{"compound": "ScAgHfSe4", "space_group": "No. 74", "method": "GGA-PBEsol", "average volume per atom [A^3/atom]": 24}
{"compound": "Sr2Zn7", "space_group": "R-3m", "system": "(0001) surface", "method": "r²SCAN", "E_surf [J m-2]": 0.6}